Calculated properties

- tetragonal KBF4 [P-42_1c]: DFT (r2SCAN) (remark: without LO-TO splitting) highest phonon wavenumber at q = 0 (without LO–TO splitting) 1120 cm^-1
- LiSbO2 [R-3m]: PBE+D3(BJ) effective mass of electrons 0.36 m₀
- ZrBr3 [C2/m]: optB86b-vdW mass density 4.61 g/cc, E_compound − E_competing phases 26 meV per atom; vs lab value: ZrBr3 (hexagonal, P63/mcm): density = 4.52 g/cm³
- rhombohedral ZnSiN2 [R3m], (11-20) face, 4.6 Å thick: DFT-LDA E_vac − E_CBM 4.65 eV
- rhombohedral MgMn(BO3)2 [R-3]: r2SCAN+U mass density 3.75 g/cc
- tetragonal K2HfF6 [P4/mnc]: hybrid DFT (HSE06) calculated minimum direct energy gap 9.51 eV
- cubic ZrMnIr2 [Fm-3m]: DFT (r2SCAN) enthalpy of formation -0.74 eV/atom
- monoclinic Mg6Bi3As [Cm]: DFT (PBEsol) volume per atom 25.9 Å3/atom